DFT results

When Ga<sub>2</sub>S<sub>2</sub>Te in I4<sub>1</sub>md is calculated with DFT-r2SCAN, the mean atomic volume is 26.0 Å3/atom.

When NaHf2N3 in P-3m1 (+1% biaxial strain in the (0001) plane) is calculated with vdW-DF3-opt2, the mean atomic volume is 12.8 Å3/atom.

We ran rVV10 on CSe<sub>2</sub> in Cmce (at 3 GPa) and found that its mean atomic volume is 23.2 Å3/atom.

When InSbO<sub>2</sub> in R-3m is calculated with SevenNet-l3i5 (machine-learned potential), the mean atomic volume is 16.4 Å3/atom.